We ran r2SCAN+rVV10 and r2SCAN on GeTe in #62 and found that its mean longitudinal polar phonon is 20 meV.

We ran r2SCAN on ordered Ba₀.₂₅Sr₀.₇₅Ag in #6 and found that its plasma frequency is 3.15 eV, its rms Fermi velocity is 4.73 ×10⁵ m/s, its resistivity times mean free path is 24.6 ×10⁻¹⁶ Ω m², its lowest plasma frequency is 2.60 eV, its highest plasma frequency is 3.49 eV and its resistivity times mean free path along best axis is 20.9 ×10⁻¹⁶ Ω m².